DFT results

PoSeS (space group P21/m); r2SCAN+rVV10; intralayer electron effective mass 0.12 mₑ; electron DOS mass m_de 0.17 mₑ; N_c at 300 K 1.8e+18 cm⁻³; energy of the next conduction band above the lowest one 0.97 eV; hole effective mass m_p* 0.63 mₑ; m_h* (∥ layers) 0.65 mₑ
VOF3 (space group Cmc21); r2SCAN+rVV10; intralayer electron effective mass 2.5 mₑ; electron DOS mass m_de 13 mₑ; N_c at 300 K 1.1e+21 cm⁻³; energy of the next conduction band above the lowest one 0.01 eV; hole effective mass m_p* 15 mₑ; m_h* (∥ layers) 12 mₑ